According to r2SCAN + spin-orbit coupling, rhombohedral Ni3Cu3Se8 (No. 166) has a spin magnetisation of 0.08 T.
At the r2SCAN + spin-orbit coupling level, tetragonal MnOF (No. 92) shows a spin magnetisation of 1.44 T.
According to r2SCAN + spin-orbit coupling, monoclinic Nb2CrS6 (No. 12) has a spin magnetisation of 0.17 T.
According to r2SCAN + spin-orbit coupling, rhombohedral Cr3Se8 (No. 148) has a spin magnetisation of 0.41 T.
At the r2SCAN + spin-orbit coupling level, tetragonal Pt2PdCo5 (No. 139) shows a spin magnetisation of 1.28 T.
According to r2SCAN + spin-orbit coupling, rhombohedral Cu5Ni12La2 (No. 166) has a spin magnetisation of 0.16 T.
At the r2SCAN + spin-orbit coupling level, orthorhombic AlFeSc (No. 38) shows a spin magnetisation of 0.41 T.
At the r2SCAN + spin-orbit coupling level, CrFe2Ni6 (Fmmm) shows a spin magnetisation of 0.69 T.